Computed values

DFT-PBEsol predicts that cubic AlRuNbMg in No. 216 has a volume of 15.3 Å^3/atom.

mBJ gives rhombohedral SnHfZn₂O₆ in No. 146 (SL with (m, n) = (1, 1)) a CBM effective mass of 0.40 m_0.

r2SCAN+rVV10 with HSE06 band edges predicts that Mg vacancy in Mg2CdZnSe4 in I-42m (remark: further charges may be stable) has a no. of unpaired electrons for defect charge +2 of 0.00, a no. of unpaired electrons for defect charge 0 of 0.00, a no. of unpaired electrons for defect charge -1 of 1 and a no. of unpaired electrons for defect charge -2 of 0.00.

r2SCAN+U+rVV10 shifted to the HSE06 gap gives monoclinic NiC₄O₄·4H₂O in No. 15 a refractive index n for 589 nm light polarised normal to (001) of 1.52, a refractive index n_a at 589 nm of 1.91 and an index of refraction along b at a wavelength of 589 nm of 1.95.

vdW-DF-C09 predicts that orthorhombic Al₃La in No. 59 has a density of states within about 0.2 eV of the Fermi energy of 0.353 states/eV per atom.

DFT-r2SCAN predicts that orthorhombic MnAsS in No. 31 has a mean Mn spin magnetic moment including the spin polarization it induces of 3.8 μ_B.

DFT-r2SCAN gives orthorhombic HfYLiS₄ in No. 74 a volume of 23.0 Å^3/atom.

DFT-r2SCAN predicts that orthorhombic CaSeO₄ in No. 63 has a volume of 13.9 Å^3/atom.

r2SCAN+rVV10 gives trigonal ordered Cs₁.₅Na₀.₅CuCl₃ in No. 164 a splitting of the top two valence bands of 0.00 eV.

DFT-r2SCAN gives rhombohedral RuTi₃Zr₂ in No. 166 a R(450 nm) of 57 %, a R(550 nm) of 60 %, a R(633 nm) of 56 % and a R(650 nm) of 56 %.

r2SCAN+U gives orthorhombic Mn₂MgPbF₈ in No. 65 a magnetic moment per atom of 0.00 Bohr magnetons per atom.

r2SCAN+rVV10 with HSE06 band edges gives La on Mg's site in LaMg3Bi3 in R-3 (in the growth that favours it most) a midgap formation energy of 1.84 eV.

DFT-HSE06 gives rhombohedral PbFeB₂O₆ in No. 148 a magnitude of the largest Fe magnetic moment within atomic spheres of 4.07 μ_B and a magnitude of the largest Pb magnetic moment within atomic spheres of 0.18 μ_B.

r2SCAN+D3(BJ) gives Na3LiCl2I2 in C2 (remark: doubtful: it includes the strain energy of another functional's geometry) an enthalpy of formation of -1.80 eV atom⁻¹.

r2SCAN+rVV10 gives orthorhombic ZnDyCsSe₃ in No. 63 an elastic modulus c44 of 10.4 GPa, an elastic modulus c55 of 25.2 GPa and an elastic modulus c66 of 17.9 GPa.

r2SCAN with spin–orbit coupling predicts that holes in CaGeSe2 in Pm (remark: The undoped crystal's own electrons and holes change the coefficient by 10 μV/K or more up to 10¹⁸ per cm³ at 900 K, and the second set's often at heavier doping and lower temperature too. Those values hang on the gap, and on giving electrons and holes the same relaxation time. r2SCAN usually makes a gap too narrow. HSE06 gives these bands a gap of 1.05 eV) has a Seebeck coefficient S at T = 600 K and doping concentration 1e+18 cm⁻³ of 529 μV K⁻¹, a Seebeck coefficient S at T = 600 K and doping concentration 1e+19 cm⁻³ of 339 μV K⁻¹, a Seebeck coefficient S at T = 600 K and doping concentration 1e+20 cm⁻³ of 184 μV K⁻¹ and a Seebeck coefficient S at T = 600 K and doping concentration 1e+21 cm⁻³ of 72 μV K⁻¹.